Computed values

r2SCAN+D3(BJ)-ATM gives InGa6Sb7 in R3m, No. 160 a volume of 29 Å³ per atom. PET-MAD-S 1.6 (machine-learned potential) predicts that In2Sn in C2/m, No. 12 has a volume of 27 Å³ per atom. r2SCAN+rVV10 predicts that a random alloy of Mo0.5W0.5Se2 in P63/mmc has a volume of 21 Å³ per atom. r2SCAN predicts that La4VOSe6 in P6_3mc, No. 186 has a volume of 24 Å³ per atom.